Simulation summary

r2SCAN+rVV10 run on CsTbCdSe₃ [Cmcm] finished: shear modulus G = 18.2 GPa, tensile modulus = 44.6 GPa, Poisson ratio = 0.23, crystal density = 5.70 g/cc, hydrostatic bulk modulus = 25.8 GPa, AU = 0.94; vs expt.: density 5.682 g/cm³ (orthorhombic, 153 K, X-ray density)
r2SCAN+rVV10 run on MgSiTe5 [I-4] finished: shear modulus G = 17 GPa, tensile modulus = 41 GPa